{"formula": "Zn3PtIrRhY3", "sg": "P-6", "xc": "r²SCAN", "colour CIELAB (L*)": 77, "colour CIELAB (a*)": 2, "colour CIELAB (b*)": 1, "colour CIELAB (C*)": 3}
{"formula": "W7V5", "sg": "C2/m", "xc": "r²SCAN", "colour CIELAB (L*)": 79, "colour CIELAB (a*)": 2, "colour CIELAB (b*)": 0.00, "colour CIELAB (C*)": 2}
{"formula": "Ga2Pt2MgSr", "sg": "P-3m1", "xc": "r²SCAN", "colour CIELAB (L*)": 84, "colour CIELAB (a*)": -10, "colour CIELAB (b*)": 17, "colour CIELAB (C*)": 20}
{"formula": "Fe2Ti3", "sg": "P4/mmm", "xc": "r²SCAN", "colour CIELAB (L*)": 80, "colour CIELAB (a*)": 0.00, "colour CIELAB (b*)": 0.00, "colour CIELAB (C*)": 0.00}
{"formula": "Al3CoNb2", "sg": "P6_3/mmc", "xc": "r²SCAN", "colour CIELAB (L*)": 78, "colour CIELAB (a*)": 0.00, "colour CIELAB (b*)": 2, "colour CIELAB (C*)": 2}
{"formula": "AuNbTi2C", "sg": "P4/mmm", "xc": "r²SCAN", "colour CIELAB (L*)": 79, "colour CIELAB (a*)": -3, "colour CIELAB (b*)": 3, "colour CIELAB (C*)": 4}
{"formula": "NiPdIn4", "sg": "I4/mcm", "xc": "r²SCAN", "colour CIELAB (L*)": 80, "colour CIELAB (a*)": 2, "colour CIELAB (b*)": -5, "colour CIELAB (C*)": 5}
{"formula": "Pt6RhGe", "sg": "Fmmm", "xc": "r²SCAN", "colour CIELAB (L*)": 87, "colour CIELAB (a*)": 0.00, "colour CIELAB (b*)": 4, "colour CIELAB (C*)": 4}
{"formula": "Mg2YP2", "sg": "P-3m1", "xc": "r²SCAN", "colour CIELAB (L*)": 52, "colour CIELAB (a*)": 1, "colour CIELAB (b*)": -17, "colour CIELAB (C*)": 17}
{"formula": "NiAs-type MoN", "sg": "P63/mmc", "xc": "r²SCAN", "colour CIELAB (L*)": 76, "colour CIELAB (a*)": 3, "colour CIELAB (b*)": -2, "colour CIELAB (C*)": 3}